compound  space group  system  functional  remark  result  measured
MnS2  P-3m1, No. 164  -  HSE06  -  electronic DOS in a window of about ±0.2 eV centered on the Fermi energy 0.081 states/eV per atom; spin polarisation of the electronic states near the Fermi level 99.78 %; maximum site-projected spin moment 3.398 Bohr magnetons  MnS2 (Pa-3): ordered moment 5 μB (for Mn, 4.2 K)
GaZnCu2Te4  I-4, No. 82  [100] axis strained uniaxially by +1%  PBEsol  -  electronic DOS in a window of about ±0.2 eV centered on the Fermi energy 0.420 states/eV per atom; strain energy 0.514 meV per atom; tension-positive uniaxial stress 0.593 GPa  -
Cu4NiPd  -  film, in (110) orientation,, t ≈ 9 Å, outermost Cu atoms replaced with Ag  PBEsol  doubtful  electronic DOS in a window of about ±0.2 eV centered on the Fermi energy 0.516 states/eV per atom  -
Fe4TaHf5  P4/mmm, No. 123  -  PBEsol  -  electronic DOS in a window of about ±0.2 eV centered on the Fermi energy 0.580 states/eV per atom; shear modulus (VRH average) 77.81 GPa; Hill Young's modulus EH 203.8 GPa; C11 324.9 GPa; C12 102.8 GPa; C13 118.7 GPa  -
LaSr5N4  C2/m, No. 12  -  OFR2  doubtful: the average over energy may be far from the value at the Fermi level itself, and can even change the other way  electronic DOS in a window of about ±0.2 eV centered on the Fermi energy 0.327 states/eV per atom  -
1T-NbS2  P-3m1, No. 164  [0001] axis strained uniaxially by -0.5%  LDA  -  electronic DOS in a window of about ±0.2 eV centered on the Fermi energy 0.613 states/eV per atom; average electron speed at the Fermi level 4.410 10⁵ m/s  -
CoIr2PdGe4  Pm  -  LDA  -  electronic DOS in a window of about ±0.2 eV centered on the Fermi energy 0.365 states/eV per atom  -
Ni4EuSb2  R-3m, No. 166  -  HSE06  -  electronic DOS in a window of about ±0.2 eV centered on the Fermi energy 0.369 states/eV per atom; spin polarisation of the electronic states near the Fermi level -22.27 %; maximum site-projected spin moment 6.993 Bohr magnetons  -
Ag3CaSi  I4mm, No. 107  -  PBEsol  -  electronic DOS in a window of about ±0.2 eV centered on the Fermi energy 0.449 states/eV per atom; direction-averaged Drude plasma frequency 5.426 eV; in-plane Drude plasma frequency 5.174 eV; c-axis Drude plasma frequency 5.897 eV; bulk resistivity × MFP, directional mean 12.29 10⁻¹⁶ Ω m²; basal-plane ρλ 12.76 10⁻¹⁶ Ω m²  -
AuTi4C2As  P-6m2, No. 187  [11-20] axis strained uniaxially by +4.5%  r²SCAN  -  electronic DOS in a window of about ±0.2 eV centered on the Fermi energy 0.656 states/eV per atom; strain energy 14.52 meV per atom; tension-positive uniaxial stress 7.896 GPa  -
L12 CrPt3  Pm-3m  -0.75% biaxial strain in the (001) plane  PBEsol  -  electronic DOS in a window of about ±0.2 eV centered on the Fermi energy 1.167 states/eV per atom; spin polarisation of the electronic states near the Fermi level 58.34 %; maximum site-projected spin moment 2.667 Bohr magnetons; strain energy 1.940 meV per atom; average in-plane normal stress (+ tensile, − compressive) -2.974 GPa  unstrained CrPt3 (Pm-3m): ordered moment 2.22 μB (for Cr, 300 K, ordered alloy)
GaLa6Sb2(10-10) slab  P-62m, No. 189  7.4 Å thick film  HISS  -  electronic DOS in a window of about ±0.2 eV centered on the Fermi energy 1.457 states/eV per atom  -
InAg7  Fm-3m, No. 225  -  revTPSS  -  electronic DOS in a window of about ±0.2 eV centered on the Fermi energy 0.203 states/eV per atom  -
Ga6FeGe2  P-62m, No. 189  keeping the FeAl6Ge2 lattice  PBEsol  -  electronic DOS in a window of about ±0.2 eV centered on the Fermi energy 0.324 states/eV per atom; shear modulus (VRH average) 36.59 GPa; Hill Young's modulus EH 97.86 GPa; C11 157.8 GPa; C12 99.57 GPa; C13 63.23 GPa  -
Ni3Co3Ir  R3m, No. 160  -  PBEsol  -  electronic DOS in a window of about ±0.2 eV centered on the Fermi energy 1.347 states/eV per atom; spin polarisation of the electronic states near the Fermi level -49.13 %; maximum site-projected spin moment 1.740 Bohr magnetons  -
ordered MoTa0.5Nb0.5As3  Cm, No. 8  P = 3 GPa  PBEsol  -  electronic DOS in a window of about ±0.2 eV centered on the Fermi energy 0.451 states/eV per atom  -
Ta3B2  P4/mbm  +0.5% uniaxial strain along [100]  r2SCAN+rVV10  -  electronic DOS in a window of about ±0.2 eV centered on the Fermi energy 0.240 states/eV per atom  -
In3AlN3As  P3m1  -  rMS-RPBEl  -  electronic DOS in a window of about ±0.2 eV centered on the Fermi energy 0.072 states/eV per atom  -
Al2PdHf  P4/mmm, No. 123  -  HSE06  -  electronic DOS in a window of about ±0.2 eV centered on the Fermi energy 0.328 states/eV per atom; average electron speed at the Fermi level 7.595 10⁵ m/s; shear modulus (VRH average) 70.13 GPa; Hill Young's modulus EH 179.1 GPa; C11 212.2 GPa; C12 105.4 GPa  -
AlLi7  P-1, No. 2  keeping the Ag7Al lattice  r2SCAN+SOC  -  electronic DOS in a window of about ±0.2 eV centered on the Fermi energy 0.349 states/eV per atom  -
Nb4WTa  Cmmm, No. 65  -  r²SCAN  -  electronic DOS in a window of about ±0.2 eV centered on the Fermi energy 1.143 states/eV per atom; shear modulus (VRH average) 38.81 GPa; Hill Young's modulus EH 109.3 GPa; Poisson's ratio (Hill) 0.408; polycrystalline P-wave velocity 4.635 km s⁻¹; shear sound speed (polycrystalline) 1.830 km s⁻¹  -
HfScP  P4/nmm, No. 129  -  r²SCAN  -  electronic DOS in a window of about ±0.2 eV centered on the Fermi energy 0.731 states/eV per atom; shear modulus (VRH average) 64.12 GPa; Hill Young's modulus EH 162.9 GPa; C11 166.1 GPa; C12 95.24 GPa; C13 77.15 GPa  -
InWTi2  P4/mmm, No. 123  [110] axis strained uniaxially by +2%  WC  -  electronic DOS in a window of about ±0.2 eV centered on the Fermi energy 0.664 states/eV per atom; average electron speed at the Fermi level 3.284 10⁵ m/s  -
hexagonal ZrO  -  -  TPSS  -  electronic DOS in a window of about ±0.2 eV centered on the Fermi energy 0.041 states/eV per atom  -